Simulation summary

When NdMnGe (P4/nmm) is calculated with r²SCAN, the electron occupation of the 4p subshell per germanium atom is 3.4 and the germanium 4p band centre (filled states only, Fermi level at zero) is -2.55 eV.
When ordered Na<sub>0.2</sub>Li<sub>0.8</sub>I (I4/mmm) is calculated with r2SCAN+rVV10, the electron occupation of the 5p subshell per iodine atom is 5.7 and the occupied I 5p band center relative to the valence band maximum is -1.30 eV.
When Ga2TiO5 (C2/c) is calculated with r²SCAN, the electron occupation of the 2p subshell per oxygen atom is 4.9 and the occupied O 2p band center relative to the valence band maximum is -2.33 eV.
When Co5AlO8 (R-3m) is calculated with r2SCAN+U, the electron occupation of the 3d subshell per cobalt atom is 7.2, the occupied Co 3d band center relative to the valence band maximum is -2.21 eV, the electron occupation of the 3p subshell per aluminum atom is 0.6, the occupied Al 3p band center relative to the valence band maximum is -4.92 eV, the electron occupation of the 2p subshell per oxygen atom is 5.1 and the occupied O 2p band center relative to the valence band maximum is -3.67 eV.
We ran r²SCAN on Ti<sub>5</sub>AlSn<sub>2</sub> (I4/mcm) and found that its electron occupation of the 3d subshell per titanium atom is 2.9, its titanium 3d band centre (filled states only, Fermi level at zero) is -1.31 eV, its electron occupation of the 3p subshell per aluminum atom is 2.6, its aluminum 3p band centre (filled states only, Fermi level at zero) is -2.57 eV, its electron occupation of the 5s subshell per tin atom is 1.4 and its tin 5s band centre (filled states only, Fermi level at zero) is -8.07 eV.
When TiNiRhPd (Pmmm) is calculated with r²SCAN, the electron occupation of the 4d subshell per palladium atom is 9.2 and the palladium 4d band centre (filled states only, Fermi level at zero) is -3.84 eV.
We ran r²SCAN on Ni<sub>2</sub>CuSn (Pmmn) and found that its electron occupation of the 5p subshell per tin atom is 3.2 and its tin 5p band centre (filled states only, Fermi level at zero) is -4.41 eV.
We ran r²SCAN on Ca2Pd4Ge3Si (P-4m2) and found that its electron occupation of the 3p subshell per silicon atom is 3.0 and its silicon 3p band centre (filled states only, Fermi level at zero) is -3.40 eV.
When Y<sub>6</sub>Pd<sub>2</sub>Zn (Immm) is calculated with r²SCAN, the electron occupation of the 4d subshell per yttrium atom is 2.1, the yttrium 4d band centre (filled states only, Fermi level at zero) is -1.44 eV, the electron occupation of the 4d subshell per palladium atom is 9.3, the palladium 4d band centre (filled states only, Fermi level at zero) is -3.72 eV, the electron occupation of the 3d subshell per zinc atom is 9.9 and the zinc 3d band centre (filled states only, Fermi level at zero) is -6.90 eV.
We ran r²SCAN on PdNb<sub>4</sub>S<sub>8</sub> (P6<sub>3</sub>/mmc) and found that its electron occupation of the 4d subshell per palladium atom is 8.9, its palladium 4d band centre (filled states only, Fermi level at zero) is -3.36 eV, its electron occupation of the 4d subshell per niobium atom is 4.1, its electron occupation of the 3p subshell per sulfur atom is 4.4 and its sulfur 3p band centre (filled states only, Fermi level at zero) is -3.76 eV.
When K<sub>3</sub>GdNb<sub>2</sub>O<sub>8</sub> (P-3m1) is calculated with r²SCAN, the electron occupation of the 3p subshell per potassium atom is 6.0, the occupied K 3p band center relative to the valence band maximum is -11.51 eV, the electron occupation of the 5d subshell per gadolinium atom is 1.2, the occupied Gd 5d band center relative to the valence band maximum is -2.29 eV, the electron occupation of the 4f subshell per gadolinium atom is 7.1 and the occupied Gd 4f band center relative to the valence band maximum is -1.67 eV.
When jokokuite (MnSO<sub>4</sub>·5H<sub>2</sub>O) is calculated with r2SCAN+U+rVV10, the electron occupation of the 3d subshell per manganese atom is 5.2, the occupied Mn 3d band center relative to the valence band maximum is -2.09 eV, the electron occupation of the 1s subshell per hydrogen atom is 0.4, the occupied H 1s band center relative to the valence band maximum is -8.35 eV, the electron occupation of the 3p subshell per sulfur atom is 1.2 and the occupied S 3p band center relative to the valence band maximum is -7.56 eV.
We ran r2SCAN+rVV10 on Rb2CdPH (P21/m) and found that its electron occupation of the 1s subshell per hydrogen atom is 1.6 and its occupied H 1s band center relative to the valence band maximum is -3.17 eV.
We ran r²SCAN on CoPt12Sn3 (P4/mmm) and found that its electron occupation of the 3d subshell per cobalt atom is 7.5, its cobalt 3d band centre (filled states only, Fermi level at zero) is -3.11 eV, its electron occupation of the 5d subshell per platinum atom is 9.0, its platinum 5d band centre (filled states only, Fermi level at zero) is -3.45 eV, its electron occupation of the 5s subshell per tin atom is 1.4 and its tin 5s band centre (filled states only, Fermi level at zero) is -8.18 eV.
When PuBi (Fm-3m) is calculated with r2SCAN+rVV10, the electron occupation of the 6d subshell per plutonium atom is 2.1, the electron occupation of the 5f subshell per plutonium atom is 5.3, the plutonium 5f band centre (filled states only, Fermi level at zero) is -1.29 eV, the electron occupation of the 6s subshell per bismuth atom is 1.5, the bismuth 6s band centre (filled states only, Fermi level at zero) is -10.53 eV and the electron occupation of the 6p subshell per bismuth atom is 3.5.
When Cs4PbNp3O12 (Im-3m) is calculated with r2SCAN+U, the electron occupation of the 6d subshell per neptunium atom is 1.7, the occupied Np 6d band center relative to the valence band maximum is -3.00 eV, the electron occupation of the 5f subshell per neptunium atom is 3.6, the occupied Np 5f band center relative to the valence band maximum is -1.35 eV, the electron occupation of the 2p subshell per oxygen atom is 4.6 and the occupied O 2p band center relative to the valence band maximum is -1.86 eV.
When BiCoS2 (R-3m) is calculated with r²SCAN, the electron occupation of the 3p subshell per sulfur atom is 4.5 and the sulfur 3p band centre (filled states only, Fermi level at zero) is -4.11 eV.
We ran r²SCAN on Ag<sub>3</sub>SbSe<sub>3</sub> (P2<sub>1</sub>/c) and found that its electron occupation of the 4d subshell per silver atom is 9.8, its occupied Ag 4d band center relative to the valence band maximum is -3.69 eV, its electron occupation of the 5s subshell per antimony atom is 1.8, its occupied Sb 5s band center relative to the valence band maximum is -8.63 eV, its electron occupation of the 5p subshell per antimony atom is 2.6 and its electron occupation of the 4p subshell per selenium atom is 4.7.
We ran r2SCAN+rVV10 on ordered ZnTe<sub>0.5</sub>Se<sub>0.5</sub> (R3m) and found that its electron occupation of the 3d subshell per zinc atom is 10, its occupied Zn 3d band center relative to the valence band maximum is -7.02 eV, its electron occupation of the 5s subshell per tellurium atom is 1.9, its occupied Te 5s band center relative to the valence band maximum is -11.28 eV, its electron occupation of the 5p subshell per tellurium atom is 5.1 and its occupied Te 5p band center relative to the valence band maximum is -2.54 eV.
We ran r²SCAN on CoPt<sub>9</sub>In<sub>2</sub> (P4/mmm) and found that its electron occupation of the 3d subshell per cobalt atom is 7.5, its cobalt 3d band centre (filled states only, Fermi level at zero) is -2.88 eV, its electron occupation of the 5d subshell per platinum atom is 9.0, its platinum 5d band centre (filled states only, Fermi level at zero) is -3.29 eV, its electron occupation of the 5s subshell per indium atom is 1.2 and its indium 5s band centre (filled states only, Fermi level at zero) is -6.48 eV.
We ran r2SCAN+rVV10 on La3Sb2Se (Immm) and found that its electron occupation of the 5d subshell per lanthanum atom is 2.0, its electron occupation of the 4f subshell per lanthanum atom is 0.2, its lanthanum 4f band centre (filled states only, Fermi level at zero) is -2.03 eV, its electron occupation of the 5s subshell per antimony atom is 1.5, its antimony 5s band centre (filled states only, Fermi level at zero) is -9.18 eV and its electron occupation of the 5p subshell per antimony atom is 3.7.
We ran r²SCAN on La4Y3In4 (Immm) and found that its electron occupation of the 5s subshell per indium atom is 1.2, its indium 5s band centre (filled states only, Fermi level at zero) is -5.34 eV, its electron occupation of the 5p subshell per indium atom is 2.3 and its indium 5p band centre (filled states only, Fermi level at zero) is -1.40 eV.
We ran r²SCAN on La2Rh2Sn (C2/c) and found that its electron occupation of the 5s subshell per tin atom is 1.3, its tin 5s band centre (filled states only, Fermi level at zero) is -7.89 eV, its electron occupation of the 5p subshell per tin atom is 2.7 and its tin 5p band centre (filled states only, Fermi level at zero) is -2.72 eV.
We ran r²SCAN on Al<sub>10</sub>Si<sub>2</sub>O<sub>19</sub> (Cmc2<sub>1</sub>) and found that its electron occupation of the 3p subshell per aluminum atom is 0.7, its occupied Al 3p band center relative to the valence band maximum is -4.47 eV, its electron occupation of the 3p subshell per silicon atom is 0.9, its occupied Si 3p band center relative to the valence band maximum is -6.16 eV, its electron occupation of the 2p subshell per oxygen atom is 5.2 and its occupied O 2p band center relative to the valence band maximum is -3.68 eV.